DFT-LDA run on Cd2Hg2SeTe3 in Pmm2 finished: bulk modulus K = 49 GPa